Calculated properties

compound & space group & case & functional & remark & result & experimental value \\
\hline
AlCl3·6H2O & R-3c & - & r²SCAN+rVV10 & - & formation energy relative to the convex hull 0.0 meV/atom; cohesive energy (E$_{coh}$) 3.72 eV/atom; ρ$_{calc}$ 1.74 g/cc & density = 1.66 g/cm³ (single crystal) \\
HfSiO glass (atomic ratio Hf:Si:O = 16.7:16.7:66.7) & - & Fe interstitial & hybrid DFT (HSE06) & this method missed its lab check; a learned potential made the glass; often inside a band & standard deviation over sites of the vertical charge transition level above the VBM, charge +2 to +3 0.35 eV & - \\
rhombohedral Ga$_3$Al$_2$PAs$_4$ & R3m, No. 160 & -2.4% axial strain along [11$\bar{2}$0] at fixed cross-section & DFT (r2SCAN) & - & calculated smallest direct gap 1.569 eV & - \\
Na5AlS4 & Pmc21 & no spin & r²SCAN+rVV10 & - & volume 22 Å3/atom & - \\
triclinic Ag$_4$Br$_5$Cl$_2$ & P$\bar{1}$, No. 2 & - & r²SCAN+rVV10 & - & resistivity × MFP, worst axis 211 ×10⁻¹⁶ Ω m² & - \\
monoclinic HfMoO$_4$ & C2/m, No. 12 & - & r²SCAN+U & - & volume 12 Å3/atom & - \\
monoclinic Ba$_2$SrIrO$_6$ & C2/m, No. 12 & T/K = 300 & DFT (r2SCAN) & - & cubic-to-harmonic force ratio in percent at classical thermal displacements 16; Γ$_{4ph}$ as a percentage of Γ$_{total}$ for heat-carrying phonons 25; wave-like tunneling share of κ$_L$ in percent 24 & - \\
rhombohedral Rh$_2$PtCu & R3m, No. 160 & - & DFT (r2SCAN) & - & EFG tensor eigenvalue V$_{zz}$ for Cu -1.75 ×10²¹ V/m²; Cu quadrupolar asymmetry parameter η$_Q$ 0.00; abs(C$_Q$) for Cu 9.30 MHz; frequency of the uppermost Cu NQR line 4.65 MHz & - \\